Computed values

Compound & Symmetry & System & Theory & Remark & Result & experiment \\
\hline
CaAs$_4$ & P4$_1$2$_1$2 & - & r2SCAN+rVV10 & - & average Bader volume per Ca atom 14.7 Å³; average Bader volume per As atom 29.8 Å³ & - \\
Li$_3$YBi$_2$S$_6$ & C2/m & - & DFT-r2SCAN & - & EFG tensor eigenvalue V$_{zz}$ for Y -0.26 ×10²¹ V/m²; EFG asymmetry parameter η at the Y site 0.20; EFG tensor eigenvalue V$_{zz}$ for Bi 1.68 ×10²¹ V/m²; EFG asymmetry parameter η at the Bi site 0.41; unsigned quadrupole coupling constant (QCC) of Bi 17.1 MHz; highest NQR transition frequency for Bi 2.81 MHz & - \\
SrY2O4 & Fd-3m & Y vacancy & r2SCAN with HSE06 band edges & - & ε(+/0) − E$_v$ 0.95 eV; E$_c$ − ε(+/0) 4.33 eV; ε(2−/3−) − E$_v$ 1.88 eV; E$_c$ − ε(2−/3−) 3.39 eV & - \\
Sr2Pd3CuGe4 & P-4m2 & - & DFT-r2SCAN & - & C11 142 GPa; C12 48.2 GPa; C13 77.0 GPa; C33 124 GPa; C44 36.5 GPa; C66 21.2 GPa & - \\
trirutile LiFe$_2$F$_6$ & P4$_2$/mnm & - & r2SCAN+U & - & magnetic moment per atom 0.00 μ_B/atom & - \\
hexagonal Rb$_3$Sb & P6$_3$/mmc & Ba incorporated on the Rb sublattice, 4f (1/3, 2/3, z) with z = 0.58 & r2SCAN+rVV10 with HSE06 band edges & - & ε(+/0) − E$_v$ 0.63 eV; E$_c$ − ε(+/0) 0.02 eV & - \\
RuAl2 & Fddd & Ru vacancy, in the growth that favours it most & r2SCAN with HSE06 band edges & - & formation energy in the +2 charge state with the Fermi level at the valence band maximum 1.88 eV & - \\
Ir3Si2 & P-3m1 & interstitial B & DFT-r2SCAN & sensitive to the k-mesh & E$_{bind}$ (single B interstitial) -1.51 eV & - \\
EuZn$_2$As$_2$ & P-3m1 & - & DFT-r2SCAN & - & volume-normalised absorption cross-section of a small spherical particle in water over 400–700 nm 6.2 μm²/μm³; volume-normalised absorption cross-section of a small spherical particle in water over 700–1350 nm 2.4 μm²/μm³ & - \\
Hg$_3$AsSe$_4$I & P6$_3$mc & at T = 300 K & r2SCAN+rVV10 & - & median free path ℓ of the phonons that carry heat 26 nm; median heat-carrier speed 1.2 km/s; median relaxation time of heat-carrying phonons 18 ps & - \\
NaCaAsO$_4$ & I-4 & - & SevenNet-0 (machine-learned potential) & without LO-TO splitting & highest Γ-point phonon frequency 775 cm⁻¹ & - \\
In$_5$Ga$_3$N$_8$ & C2/m & - & DFT-PBEsol & doubtful: two programs disagree under PBEsol & E$_f$ 0.10 eV/atom & - \\
BaCaAu5Si2 & P4/mmm & - & DFT-r2SCAN & - & unsigned quadrupole coupling constant (QCC) of Ca 0.908 MHz; highest NQR transition frequency for Ca 0.194 MHz; EFG asymmetry parameter η at the Si site 0.00 & - \\
MgTe & R-3m & - & r2SCAN with spin–orbit coupling & - & r2SCAN gap with SOC 2.39 eV & MgTe (phase not stated): band gap = 3.49 eV \\
Sr$_2$Ir$_3$Sn & R-3m & - & DFT-r2SCAN & - & CIE 1976 lightness 84; a* (CIELAB colour) 0.00; b* 7; colour coordinate C* (CIELAB) 7 & - \\
Co$_2$ZrGe$_2$ & I4/mmm & - & DFT (LDA) & - & wavenumber of the lowest-lying optical phonon at the Brillouin zone centre (negative if imaginary) 149.3 cm⁻¹ & - \\